r2SCAN+U gives LuCrO4 (I4122) an average second-order on-site IFC of Lu atoms of 199 N/m, an average second-order on-site IFC of Cr atoms of 729 N/m and an average second-order on-site IFC of O atoms of 235 N/m.

r2SCAN+rVV10 predicts that BaGeAs2 (I-42d) has an average second-order on-site IFC of Ba atoms of 54 N/m, an average second-order on-site IFC of Ge atoms of 166 N/m and an average second-order on-site IFC of As atoms of 118 N/m.

r2SCAN predicts that Mg$_{7}$Si$_{2}$O$_{8}$(OH)$_{6}$ (No. 173) has an average second-order on-site IFC of Mg atoms of 183 N/m, an average second-order on-site IFC of H atoms of 272 N/m, an average second-order on-site IFC of Si atoms of 727 N/m and an average second-order on-site IFC of O atoms of 333 N/m.

r2SCAN predicts that CaAuAl (Pnma) has an average second-order on-site IFC of Ca atoms of 74 N/m, an average second-order on-site IFC of Au atoms of 82 N/m and an average second-order on-site IFC of Al atoms of 84 N/m.

r2SCAN+rVV10 gives BaAuS$_{6}$ (No. 2) an average second-order on-site IFC of Ba atoms of 63 N/m, an average second-order on-site IFC of Au atoms of 182 N/m and an average second-order on-site IFC of S atoms of 140 N/m.

r2SCAN gives La$_{3}$Y$_{13}$O$_{24}$ (No. 5) an average second-order on-site IFC of La atoms of 238 N/m, an average second-order on-site IFC of Y atoms of 236 N/m and an average second-order on-site IFC of O atoms of 152 N/m.

r2SCAN+rVV10 gives MgZn$_{2}$Te$_{3}$ (No. 9) an average second-order on-site IFC of Mg atoms of 85 N/m, an average second-order on-site IFC of Zn atoms of 84 N/m and an average second-order on-site IFC of Te atoms of 114 N/m.

r2SCAN gives strontium chlorapatite (Sr$_{5}$(PO$_{4}$)$_{3}$Cl) an average second-order on-site IFC of Sr atoms of 114 N/m, an average second-order on-site IFC of P atoms of 1014 N/m, an average second-order on-site IFC of O atoms of 316 N/m and an average second-order on-site IFC of Cl atoms of 63 N/m.

r2SCAN predicts that olivine-type Mn$_{2}$SiS$_{4}$ has an average second-order on-site IFC of Mn atoms of 71 N/m, an average second-order on-site IFC of Si atoms of 294 N/m and an average second-order on-site IFC of S atoms of 143 N/m.

r2SCAN predicts that KSrBe$_{2}$(BO$_{3}$)$_{2}$F (No. 176) has an average second-order on-site IFC of K atoms of 51 N/m, an average second-order on-site IFC of Sr atoms of 119 N/m, an average second-order on-site IFC of Be atoms of 263 N/m, an average second-order on-site IFC of B atoms of 643 N/m, an average second-order on-site IFC of O atoms of 359 N/m and an average second-order on-site IFC of F atoms of 119 N/m.

r2SCAN+rVV10 predicts that YSb$_{3}$S$_{6}$ (No. 11) has an average second-order on-site IFC of Y atoms of 125 N/m, an average second-order on-site IFC of Sb atoms of 126 N/m and an average second-order on-site IFC of S atoms of 106 N/m.

r2SCAN+rVV10 predicts that Cs$_{4}$PbCl$_{6}$ (No. 167) has an average second-order on-site IFC of Cs atoms of 29 N/m, an average second-order on-site IFC of Pb atoms of 79 N/m and an average second-order on-site IFC of Cl atoms of 33 N/m.

r2SCAN+rVV10 gives zinc phosphinate (No. 51) an average second-order on-site IFC of Zn atoms of 149 N/m, an average second-order on-site IFC of H atoms of 149 N/m, an average second-order on-site IFC of P atoms of 898 N/m and an average second-order on-site IFC of O atoms of 342 N/m.

r2SCAN+U predicts that FeB$_{2}$O$_{4}$ (No. 2) has an average second-order on-site IFC of Fe atoms of 155 N/m, an average second-order on-site IFC of B atoms of 495 N/m and an average second-order on-site IFC of O atoms of 378 N/m.

r2SCAN predicts that Ga$_{3}$AlP$_{4}$ (No. 215) has an average second-order on-site IFC of Ga atoms of 169 N/m, an average second-order on-site IFC of Al atoms of 187 N/m and an average second-order on-site IFC of P atoms of 203 N/m.

r2SCAN gives LiPr$_{2}$(CN$_{2}$)$_{2}$F$_{3}$ (No. 15) an average second-order on-site IFC of Li atoms of 36 N/m, an average second-order on-site IFC of Pr atoms of 212 N/m, an average second-order on-site IFC of C atoms of 882 N/m, an average second-order on-site IFC of N atoms of 499 N/m and an average second-order on-site IFC of F atoms of 95 N/m.

r2SCAN predicts that MgSiO3 (Pbcn) has an average second-order on-site IFC of Mg atoms of 171 N/m, an average second-order on-site IFC of Si atoms of 756 N/m and an average second-order on-site IFC of O atoms of 341 N/m.

r2SCAN predicts that SrAu$_{5}$ (No. 191) has an average second-order on-site IFC of Sr atoms of 45 N/m and an average second-order on-site IFC of Au atoms of 102 N/m.

r2SCAN+rVV10 predicts that ZrSe$_{2}$S (No. 11) has an average second-order on-site IFC of Zr atoms of 202 N/m, an average second-order on-site IFC of Se atoms of 126 N/m and an average second-order on-site IFC of S atoms of 132 N/m.

r2SCAN predicts that tetragonal cadmium diphosphide has an average second-order on-site IFC of Cd atoms of 91 N/m and an average second-order on-site IFC of P atoms of 192 N/m.

r2SCAN+rVV10 gives Ca$_{2}$InAlSe$_{5}$ (No. 36) an average second-order on-site IFC of Ca atoms of 55 N/m, an average second-order on-site IFC of In atoms of 107 N/m, an average second-order on-site IFC of Al atoms of 178 N/m and an average second-order on-site IFC of Se atoms of 103 N/m.

r2SCAN+U predicts that Ba$_{3}$HfV$_{2}$O$_{9}$ (No. 5) has an average second-order on-site IFC of Ba atoms of 127 N/m, an average second-order on-site IFC of Hf atoms of 345 N/m, an average second-order on-site IFC of V atoms of 328 N/m and an average second-order on-site IFC of O atoms of 168 N/m.

r2SCAN gives KMnP (No. 129) an average second-order on-site IFC of K atoms of 38 N/m, an average second-order on-site IFC of Mn atoms of 106 N/m and an average second-order on-site IFC of P atoms of 109 N/m.

r2SCAN+U+rVV10 gives oxovanadium(IV) hydroxide (No. 15) an average second-order on-site IFC of V atoms of 516 N/m, an average second-order on-site IFC of O atoms of 346 N/m and an average second-order on-site IFC of H atoms of 214 N/m.

r2SCAN+U predicts that Cu$_{2}$ScCrO$_{4}$ (No. 164) has an average second-order on-site IFC of Cu atoms of 171 N/m, an average second-order on-site IFC of Sc atoms of 283 N/m, an average second-order on-site IFC of Cr atoms of 316 N/m and an average second-order on-site IFC of O atoms of 239 N/m.

r2SCAN+rVV10 gives K$_{3}$GdAs$_{2}$S$_{8}$ (No. 15) an average second-order on-site IFC of K atoms of 28 N/m, an average second-order on-site IFC of Gd atoms of 124 N/m, an average second-order on-site IFC of As atoms of 333 N/m and an average second-order on-site IFC of S atoms of 122 N/m.

r2SCAN+rVV10 predicts that Mg$_{4}$MnTe$_{4}$S (No. 82) has an average second-order on-site IFC of Mg atoms of 86 N/m, an average second-order on-site IFC of Mn atoms of 94 N/m, an average second-order on-site IFC of Te atoms of 98 N/m and an average second-order on-site IFC of S atoms of 114 N/m.

r2SCAN predicts that Ba5Y8Zn4O21 (I4/m) has an average second-order on-site IFC of Ba atoms of 100 N/m, an average second-order on-site IFC of Y atoms of 243 N/m, an average second-order on-site IFC of Zn atoms of 172 N/m and an average second-order on-site IFC of O atoms of 141 N/m.

r2SCAN predicts that NbVP (No. 62) has an average second-order on-site IFC of Nb atoms of 182 N/m, an average second-order on-site IFC of V atoms of 222 N/m and an average second-order on-site IFC of P atoms of 236 N/m.

r2SCAN+U predicts that FeTiSbO6 (P42nm) has an average second-order on-site IFC of Fe atoms of 232 N/m, an average second-order on-site IFC of Ti atoms of 301 N/m, an average second-order on-site IFC of Sb atoms of 551 N/m and an average second-order on-site IFC of O atoms of 227 N/m.

r2SCAN predicts that Ba$_{3}$MgPtO$_{6}$ (No. 167) has an average second-order on-site IFC of Ba atoms of 115 N/m, an average second-order on-site IFC of Mg atoms of 125 N/m, an average second-order on-site IFC of Pt atoms of 641 N/m and an average second-order on-site IFC of O atoms of 156 N/m.

r2SCAN predicts that LaZn3N3 (P63/mmc) has an average second-order on-site IFC of La atoms of 199 N/m, an average second-order on-site IFC of Zn atoms of 123 N/m and an average second-order on-site IFC of N atoms of 160 N/m.